DFT results

| Compound | Space group | System | Method | Result |
|---|---|---|---|---|
| C₂₀H₂₀S₂ | P1̄ | under 1 GPa | HSE06+D3 | first-shell C bond distance (max.) 1.498 angstrom; volume change -7.685 % |
| Sn₄CSi₃ | Amm2 | - | r2SCAN | first-shell C bond distance (max.) 2.385 angstrom |